Computed values

compound; space group; method; remark; result
ordered Cd₀.₅Zn₀.₅GeAs₂; I4̄, #82; r2SCAN+rVV10; -; "cell volume 377.3 Å³; number of atoms in the cell 16"
Ti2Ru3Ga; P4/mmm; HSE06; -; "cell volume 83.69 Å³; number of formula units Z 1; volume per atom 13.95 Å³"
SrAuNiBiSb; P4/nmm; GGA-PBEsol; -; cell volume (Z = 2) 231.7 Å³
CaMnInO₄; P2₁, #4; r2SCAN+U+rVV10; -; "cell volume 163.4 Å³; number of atoms in the cell 14"
In₃Al₃N₅P; P3m1, #156; PET-MAD-S 1.6 (machine-learned potential); -; "cell volume 172.2 Å³; number of atoms in the cell 12"
Hf₂MnPt₉; I4/mmm, #139; PET-OMat-S (machine-learned potential); not the ground state; "cell volume (48 atoms) 765.2 Å³; volume per atom 15.94 Å³"
AcAu3Si; I4mm; r²SCAN; -; cell volume (10 atoms) 219.1 Å³
Mg₄PdPtH₈; Cmmm, #65; SevenNet-0 (machine-learned potential); -; "cell volume 254.0 Å³; number of formula units Z 2"
rutile WO₂; P4₂/mnm, #136; optB88-vdW; -; cell volume (Z = 2) 66.68 Å³
Cs₄PdIBr; I2₁2₁2₁, #24; r2SCAN+rVV10; -; "cell volume (Z = 4) 1258 Å³; volume per atom 44.93 Å³"
LiMgVO₄; Cmcm, #63; revPBE; -; cell volume (Z = 4) 319.5 Å³
Fe6PtNi; P4/mmm; EAM (force field); doubtful: it relaxed to a cell whose proportions differ from the given one's by over 8%; "cell volume 92.24 Å³; number of formula units Z 1"
InGa₂Al₃P₆; R3, #146; GGA-PBEsol; -; cell volume (hexagonal axes, 36 atoms) 758.3 Å³
NaPr₂(SO₄)₂F₃; C2/c, #15; r²SCAN; -; cell volume (Z = 4) 805.8 Å³
Ge₂B₂O₇; C2/m, #12; r²SCAN; -; "cell volume 186.3 Å³; number of formula units Z 2"
CaMnCl₆; R3̄, #148; SCAN+rVV10; -; "cell volume (hexagonal axes) 557.0 Å³; number of formula units Z 3; volume per atom 23.21 Å³"
InGa₂Te₂; Cm, #8; LDA; -; cell volume (10 atoms) 253.3 Å³
GeZrSi2O8; I-4m2; GGA-PBE; -; "cell volume 252.4 Å³; number of atoms in the cell 24"
KLi₅Nb₆O₁₂; P31m, #157; r²SCAN; -; cell volume (48 atoms) 491.5 Å³
Co₂ZrTiO₆; R3, #146; GGA-PBE; -; "cell volume (hexagonal axes) 331.4 Å³; number of formula units Z 3"
In₂GaB₇N₁₀; P1, #1; GGA-PBEsol; doubtful: it relaxed to a cell whose proportions differ from the given one's by over 8%; cell volume (Z = 1) 156.2 Å³
rock-salt ZnO; Fm-3m; LDA+U; -; "cell volume (8 atoms) 67.07 Å³; volume per atom 8.384 Å³"
EuAu3(CN)6·3H2O; P63/mcm; r2SCAN+rVV10; -; cell volume (Z = 2) 651.5 Å³
NiAs-type SnCu; -; r2SCAN+SOC; -; "cell volume 74.29 Å³; number of atoms in the cell 4"
Rh₂IrS₆; C2/m, #12; r²SCAN; -; cell volume (18 atoms) 294.5 Å³
Mg₃GeO₄; Cm, #8; rVV10; -; "cell volume (16 atoms) 178.9 Å³; volume per atom 11.18 Å³"
elpasolite Rb₂NaScF₆; -; r²SCAN; -; "cell volume 629.6 Å³; number of formula units Z 4"
ScHf₂Zr₅; I4/mmm, #139; r²SCAN; -; cell volume (16 atoms) 369.9 Å³
KAuAsS3; C2/m; r2SCAN+rVV10; -; cell volume (Z = 4) 607.0 Å³
TiV2Mo; Fm-3m; HSE06; -; "cell volume 231.0 Å³; number of formula units Z 4"
RhPt2Zn; C2/m; HSEsol; -; "cell volume 111.3 Å³; number of atoms in the cell 8; volume per atom 13.91 Å³"
BaAg₂SnS₄; I222, #23; GGA-PBEsol; -; "cell volume 387.9 Å³; number of formula units Z 2"